DFT results

PBEsol+DMFT gives the (110) surface plane of Mo-Cr compound Mo₃Cr [P4/mmm, No. 123] (6.5 Å film) a Sommerfeld coefficient γ of 12.068 mJ/(mol K²).
a learned potential, quasi-harmonic to first order, at constant pressure, on a structure that the potential relaxed and DFT didn't predicts that the titanium copper boride Ti₂Cu₂B₃ [Cmcm, No. 63] has a constant-pressure heat capacity at 300 K from a machine-learning potential of 126.7 J/(mol K).
DFT (r2SCAN) gives the Ca-La-Ni-Au compound CaLaNiAu [Amm2, No. 38] an E above hull of 58 meV atom⁻¹, a cohesive energy of 4.04 eV/atom, a DOS at E_F of 0.75 per eV per atom, an unrenormalised electronic heat capacity coefficient of 7.08 mJ/(mol K²), a D_calc of 7.43 g/cm^3 and a formation energy with SOC of -0.533 eV/atom.
DFT-PBEsol gives InAl₄As₄Sb [Imm2, No. 44] a lowest ω_opt(Γ) (< 0 if imaginary) of 49.84 cm^-1, an orientation-averaged linear thermal expansion coefficient α_L(300 K) of 3.337 10⁻⁶/K, a macroscopic Grüneisen parameter at 300 K of 0.432, a constant-pressure heat capacity at 300 K of 226.2 J/(mol K) and an absolute entropy at 298.15 K of 319.5 J/(mol K).
DFT (r2SCAN) gives Zn4P6N12Te [I-43m] a vib. entropy (50 K) of 18 J/(mol K), a vib. entropy (100 K) of 74 J/(mol K), a vib. entropy (200 K) of 205 J/(mol K), a vib. entropy (298 K) of 324 J/(mol K), a vib. entropy (600 K) of 619 J/(mol K) and a vib. entropy (1000 K) of 881 J/(mol K).
DFT (r2SCAN) gives the Ni-Ir-Ga compound Ni₃IrGa₂ [P2/m, No. 10] an E above hull of 71 meV atom⁻¹, a cohesive energy of 4.72 eV/atom, a DOS at E_F of 0.65 per eV per atom, an unrenormalised electronic heat capacity coefficient of 9.18 mJ/(mol K²), a D_calc of 11.57 g/cm^3 and a formation energy with SOC of -0.265 eV/atom.
PET-OMAD, anharmonic (SCPH), at 300 K, on a structure that the potential relaxed and DFT didn't predicts that Sc₂Se₂S [C2/m, No. 12] (temperature: 300) has a mean atomic volume at 300 K by SCPH with a machine-learned force field (MLFF) of 22.45 A^3/atom and a lattice vibrational entropy at T = 300 K (SCPH, ML force field) of 156.5 J/(mol K).
PBEsol+DMFT gives the Ti-Bi compound TiBi₂ [I4/mcm, No. 140] a Sommerfeld coefficient γ of 4.215 mJ/(mol K²).
DFT (r2SCAN) gives YTiCo11 [Imm2] an E above hull of 12 meV atom⁻¹, a cohesive energy of 4.78 eV/atom, a DOS at E_F of 0.74 per eV per atom, an unrenormalised electronic heat capacity coefficient of 22.6 mJ/(mol K²) and a D_calc of 8.07 g/cm^3.
PBEsol+DMFT predicts that the Cr-Mo-Ru compound Cr₂MoRu [R3̄m, No. 166] (on the lattice of Cr2MoFe) has a Sommerfeld coefficient γ of 17.564 mJ/(mol K²).
DFT (r2SCAN) predicts that the Zr-Ta-Mn-Fe compound ZrTaMnFe [F4̄3m, No. 216] has an E above hull of 147 meV atom⁻¹, a cohesive energy of 5.38 eV/atom, a DOS at E_F of 0.35 per eV per atom, an unrenormalised electronic heat capacity coefficient of 3.36 mJ/(mol K²), a D_calc of 10.65 g/cm^3 and a formation energy with SOC of -0.001 eV/atom.
DFT (r2SCAN) gives AgBi₂S₃Cl [P2₁/m, No. 11] a vib. entropy (50 K) of 56.0 J/(mol K), a vib. entropy (100 K) of 126.0 J/(mol K), a vib. entropy (200 K) of 225.4 J/(mol K), a vib. entropy (298 K) of 290.5 J/(mol K), a vib. entropy (600 K) of 409.5 J/(mol K) and a vib. entropy (1000 K) of 497.7 J/(mol K).
DFT (r2SCAN) gives the Ba-Sr-Ca-Pd compound BaSrCa₂Pd [P4/mmm, No. 123] an E above hull of 58 meV atom⁻¹, a cohesive energy of 2.70 eV/atom, a DOS at E_F of 0.66 per eV per atom, an unrenormalised electronic heat capacity coefficient of 7.80 mJ/(mol K²) and a D_calc of 3.22 g/cm^3.
DFT (r2SCAN) gives BiCu2F8 [I422] an E above hull of 77 meV atom⁻¹, a cohesive energy of 3.53 eV/atom, a DOS at E_F of 0.32 per eV per atom, an unrenormalised electronic heat capacity coefficient of 8.2 mJ/(mol K²), a D_calc of 5.33 g/cm^3 and a formation energy with SOC of -1.922 eV/atom.
DFT (r2SCAN) predicts that the Y-Pt-Ga compound Y₂Pt₃Ga₉ [C2/c, No. 15] has an E above hull of 36 meV atom⁻¹, a cohesive energy of 4.34 eV/atom, a DOS at E_F of 0.44 per eV per atom, an unrenormalised electronic heat capacity coefficient of 14.4 mJ/(mol K²), a D_calc of 9.67 g/cm^3 and a formation energy with SOC of -0.702 eV/atom.
DFT (r2SCAN) predicts that the titanium iridium nitride Ti₆Ir₂N [C2/m, No. 12] has an E above hull of 83 meV atom⁻¹, a cohesive energy of 6.16 eV/atom, a DOS at E_F of 0.83 per eV per atom, an unrenormalised electronic heat capacity coefficient of 17.55 mJ/(mol K²), a D_calc of 8.49 g/cm^3 and a formation energy with SOC of -0.927 eV/atom.
DFT (r2SCAN) predicts that the strontium yttrium hafnium oxide Sr₂YHfO₆ [P2₁/c, No. 14] has an E above hull of 107 meV atom⁻¹, a cohesive energy of 6.41 eV/atom, a DOS at E_F of 0.71 per eV per atom, an unrenormalised electronic heat capacity coefficient of 16.7 mJ/(mol K²), a D_calc of 6.09 g/cm^3 and a formation energy with SOC of -3.302 eV/atom.
r²SCAN+rVV10 predicts that the mercury tin selenide HgSnSe [P3m1, No. 156] has a vib. entropy (50 K) of 39.0 J/(mol K), a vib. entropy (100 K) of 80.1 J/(mol K), a vib. entropy (200 K) of 128.7 J/(mol K), a vib. entropy (298 K) of 158.1 J/(mol K), a vib. entropy (600 K) of 210.0 J/(mol K) and a vib. entropy (1000 K) of 248.1 J/(mol K).
DFT (r2SCAN) predicts that Ti2RuAl3 [P63/mmc] has an E above hull of 64 meV atom⁻¹, a cohesive energy of 4.95 eV/atom, a DOS at E_F of 0.62 per eV per atom, an unrenormalised electronic heat capacity coefficient of 8.76 mJ/(mol K²) and a D_calc of 4.98 g/cm^3.
PBEsol+DMFT gives the Ta-W-Ni compound Ta₂WNi [P4/mmm, No. 123] a Sommerfeld coefficient γ of 9.396 mJ/(mol K²).
PBEsol+DMFT gives full-Heusler ScCo₂Sn (-1.5% biaxial strain in the (001) plane) a Sommerfeld coefficient γ of 30.216 mJ/(mol K²).
PBEsol+DMFT gives the Nb-Mo-Au-Al compound NbMoAuAl₅ [Pmm2, No. 25] a Sommerfeld coefficient γ of 6.552 mJ/(mol K²).
DFT (r2SCAN) predicts that HfZr2In [P4/mmm] has an E above hull of 6 meV atom⁻¹, a cohesive energy of 5.29 eV/atom, a DOS at E_F of 0.74 per eV per atom, an unrenormalised electronic heat capacity coefficient of 6.96 mJ/(mol K²), a D_calc of 8.97 g/cm^3 and a formation energy with SOC of -0.258 eV/atom.
DFT (r2SCAN) gives the lanthanum sulfide LaS₂ [Pnma, No. 62] a vib. entropy (50 K) of 8.7 J/(mol K), a vib. entropy (100 K) of 30.3 J/(mol K), a vib. entropy (200 K) of 68.1 J/(mol K), a vib. entropy (298 K) of 94.5 J/(mol K), a vib. entropy (600 K) of 144.6 J/(mol K) and a vib. entropy (1000 K) of 182.4 J/(mol K).